| Compound | Space group | Method | −Re(ε)/Im(ε) at a wavelength of 633 nm | Solar absorptance α_s (opaque) [%] | Daylight transmittance of a 10 nm film [%] | Hyperbolic spectral bandwidth Δ(ħω) [eV] | ⟨ε_2^inter⟩ (800–2500 nm) |
|---|---|---|---|---|---|---|---|
| SeSn3Te2 | #71 | r2SCAN+rVV10 | 0.22 | 33 | 10 | 0.00 | 38 |
| BaAuBi | I41md | r2SCAN+rVV10 | 0.13 | 54 | 36 | 0.00 | 13 |